## GeSiO4 (space group P-421m), neutral Si vacancy, 24-atom cell
PBEsol+D3 results
remark: doubtful: the moment doesn't fit the electron count, so bands are partly filled on this k-mesh
total spin magnetic moment of the cell: 3.645 μB
maximum spin magnetic moment on a single atom: 0.379 μB

## AgAl3As2Se2 (space group P-4m2), P substituting for Se, 1 in 8
r2SCAN results
remark: doubtful
total spin magnetic moment of the cell: 0.328 μB
maximum spin magnetic moment on a single atom: 0.047 μB

## α-quartz GeO$_{2}$, Pt$_\text{Ge}$ defect, substituted fraction x = 1/9
WC results
total spin magnetic moment of the cell: 2 μB
maximum spin magnetic moment on a single atom: 0.896 μB

## SrPtH$_{4}$ (space group Immm), neutral Va$_\text{H}$ defect, periodic cell with 36 atoms
PBEsol results
remark: doubtful
total spin magnetic moment of the cell: 0.999 μB

## SrCu$_{3}$O$_{4}$ (space group Cmmm), neutral Cu$_\text{i}$ defect, periodic cell with 32 atoms
r²SCAN+D3(BJ) results
remark: doubtful: the moment doesn't fit the electron count, so bands are partly filled on this k-mesh
total spin magnetic moment of the cell: 4.092 μB
maximum spin magnetic moment on a single atom: 0.551 μB

## cubic MgO$_{2}$, Pt$_\text{Mg}$ defect, with 6.25% platinum
TASK results
remark: doubtful: the cell's symmetry or starting geometry may have kept it from a lower structure
total spin magnetic moment of the cell: 1.994 μB
maximum spin magnetic moment on a single atom: 1.368 μB

## Ge$_{2}$SiN$_{4}$ (space group I$\bar{4}$2d), Al$_\text{Ge}$ defect, with 25% aluminum
LDA results
remark: doubtful: the moment doesn't fit the electron count, so bands are partly filled on this k-mesh
total spin magnetic moment of the cell: 0.604 μB
maximum spin magnetic moment on a single atom: 0.032 μB

## Cs$_{2}$Li$_{2}$HfSe$_{4}$ (space group C222), Ba$_\text{Cs}$ defect, substituted fraction x = 1/8
r²SCAN+D3(BJ) results
total spin magnetic moment of the cell: 1 μB
maximum spin magnetic moment on a single atom: 0.182 μB

## ScVP$_{2}$O$_{8}$ (space group C2/m), neutral Va$_\text{O}$ defect (site 2 of 3), periodic cell with 36 atoms
r2SCAN results
total spin magnetic moment of the cell: 6 μB
maximum spin magnetic moment on a single atom: 1.628 μB

## γ-WO$_{3}$, Mg$_\text{W}$ defect (site 1 of 2), substituted fraction x = 1/8
DD-r²SCANH results
total spin magnetic moment of the cell: 4 μB
maximum spin magnetic moment on a single atom: 0.955 μB

## In$_{4}$GaAlN$_{6}$ (space group R3), C$_\text{N}$ defect (next to 4 In), substituted fraction x = 1/12
r2SCAN results
total spin magnetic moment of the cell: 0.997 μB
maximum spin magnetic moment on a single atom: 0.403 μB

## PbPdF$_{4}$ (space group I4/mcm), Cu$_\text{Pd}$ defect, substituted fraction x = 1/4
TASK results
total spin magnetic moment of the cell: 1 μB
maximum spin magnetic moment on a single atom: 0.750 μB

## Li$_{2}$O (space group Fm$\bar{3}$m), Ge$_\text{O}$ defect, substituted fraction x = 1/16
HLE16 results
total spin magnetic moment of the cell: 2 μB
maximum spin magnetic moment on a single atom: 0.787 μB

## Cs3KCl4 (space group Cmmm), neutral Cs vacancy (site 2 of 2), 32-atom cell
PBEsol results
total spin magnetic moment of the cell: 0.995 μB
maximum spin magnetic moment on a single atom: 0.115 μB

## Li$_{3}$H$_{3}$N$_{2}$ (space group Pm), neutral Va$_\text{N}$ defect (4-fold site), periodic cell with 32 atoms
PBEsol results
remark: doubtful
total spin magnetic moment of the cell: 0.333 μB
maximum spin magnetic moment on a single atom: 0.012 μB

## Pb$_{2}$CoTeO$_{6}$ (space group C2/m), neutral Va$_\text{O}$ defect (site 2 of 2), periodic cell with 30 atoms
PBEsol results
total spin magnetic moment of the cell: 9 μB
maximum spin magnetic moment on a single atom: 2.437 μB

## 4H-SiC, Ag$_\text{Si}$ defect (site 1 of 2), substituted fraction x = 1/16
LDA results
remark: doubtful
total spin magnetic moment of the cell: 1 μB

## ZnGeO$_{3}$ (space group Pnma), Ag$_\text{Zn}$ defect, substituted fraction x = 1/8
r²SCAN+rVV10 results
total spin magnetic moment of the cell: 1 μB
maximum spin magnetic moment on a single atom: 0.455 μB

## delafossite CuAlO$_{2}$ (space group R$\bar{3}$m), Re$_\text{Cu}$ defect, substituted fraction x = 1/16
r²SCAN+rVV10 results
total spin magnetic moment of the cell: 4 μB
maximum spin magnetic moment on a single atom: 1.975 μB

## Ga$_{7}$P$_{4}$Sb$_{3}$ (space group Cm), neutral Va$_\text{Sb}$ defect (site 2 of 3), periodic cell with 42 atoms
r2SCAN results
remark: doubtful: the moment doesn't fit the electron count, so bands are partly filled on this k-mesh
total spin magnetic moment of the cell: 0.806 μB
maximum spin magnetic moment on a single atom: 0.091 μB

## FeGa3 (space group P42/mnm), Se substituting for Ga (3-fold site), 1 in 24
r2SCAN results
remark: doubtful
total spin magnetic moment of the cell: 1 μB
maximum spin magnetic moment on a single atom: 0.662 μB